DFT results

With r2SCAN, we obtain for triclinic K₁₅Ga₇Al₈O₂₈(NH₂)F₃ (P1) a self-trapping energy of the hole polaron of 1.23 eV and a hole polaron level above the VBM of 2.55 eV.

Calculations on tetragonal BeSiN₂ (P4₁2₁2) with r2SCAN yield a self-trapping energy of the hole polaron of 0.06 eV and a hole polaron level above the VBM of 1.08 eV.

Calculations on CsTaWO6 (Ima2) with r2SCAN yield a self-trapping energy of the hole polaron of 0.756 eV and a hole polaron level above the VBM of 2.10 eV.